First-principles data

According to r2SCAN, Ag2CoSn3Se8 in R-3m has a magnetic moment of 1.00 μB/formula unit.

According to HISS, orthorhombic Mn<sub>2</sub>Al<sub>3</sub>Ga<sub>3</sub> in C222 (remark: another spin order may be lower) has a magnetic moment of 6.44 μB/formula unit.

At the r2SCAN level, rhombohedral AlGe<sub>2</sub>As<sub>3</sub> in R3m shows a magnetic moment of 0.00 μB/formula unit.

According to r2SCAN, orthorhombic Ti<sub>2</sub>SiAs in Cmcm has a magnetic moment of 0.00 μB/formula unit.

At the r²SCAN+rVV10 level, tetragonal YRuGaSb<sub>3</sub> in I4/mmm shows a magnetic moment of 0.00 μB/formula unit.

According to r2SCAN, monoclinic Sc<sub>6</sub>As<sub>5</sub>Te in C2/m has a magnetic moment of 0.00 μB/formula unit.

At the r2SCAN level, Ti3Pd4 in I4/mmm shows a magnetic moment of 0.00 μB/formula unit.

According to r²SCAN+rVV10, orthorhombic SrBiCuS<sub>3</sub> in Cmcm has a magnetic moment of 0.00 μB/formula unit.

At the r²SCAN+U level, monoclinic GdV<sub>2</sub>O<sub>4</sub> in C2 shows a magnetic moment of 0.00 μB/formula unit.

According to r2SCAN, cubic MgMoO<sub>4</sub> in P-43m has a magnetic moment of 0.00 μB/formula unit.

According to r2SCAN, Li3GdI6 in C2/m (remark: the magnetic order is undecided) has a magnetic moment of 7.0 μB/formula unit.

According to r²SCAN+U, monoclinic Sr<sub>3</sub>NiScO<sub>6</sub> in C2/c has a magnetic moment of 1.00 μB/formula unit.

At the r2SCAN level, tetragonal NaNbO<sub>3</sub> in P4/mbm shows a magnetic moment of 0.00 μB/formula unit.

At the mBJ level, BaSrMnWO₆ in F4̄3m (remark: other calculations of this phase find no net moment) shows a magnetic moment of 5.0 μB/formula unit.

At the HSE06+D3 level, tetragonal AgCdGaTe<sub>3</sub> in I-42d shows a magnetic moment of 0.00 μB/formula unit.

At the r²SCAN+rVV10 level, Pb2F3 in Pm shows a magnetic moment of 0.00 μB/formula unit.